[PET-OMAD-S (machine-learned potential)] CuInTe2 in Cm: conventional cell volume (8 atoms) = 236.6 Å³
[GGA-PBEsol] Sr2Nb2O7 in Cmc2_1: unit cell volume (44 atoms) = 604.1 Å³